formula	space group	case	method	result
potassium lithium magnesium chloride (K3LiMg2Cl8)	P-3m1	-	r2SCAN+rVV10	energy above hull 78 meV/atom; cohesive energy 3.51 eV/atom; density 2.03 g/cm³
ordered CaTe0.5Se0.5	Pmmn	-	r2SCAN+rVV10	density 4.13 g/cm³; energy above competing phases 23 meV/atom; cohesive energy 4.52 eV/atom
NdZnPO	R-3m	-	r²SCAN	rms displacement along one axis at 0 K (Nd) 0.032 Å; rms displacement along one axis at 0 K (Zn) 0.046 Å; rms displacement along one axis at 0 K (P) 0.048 Å; rms displacement along one axis at 0 K (O) 0.056 Å
ErBi2O4Cl	P4/mmm	Cr on Er's site	r2SCAN with HSE06 band edges	unpaired electrons outside 4f shells (charge +3) 0.00; unpaired electrons outside 4f shells (charge +2) 1; unpaired electrons outside 4f shells (charge +1) 2; unpaired electrons outside 4f shells (charge 0) 3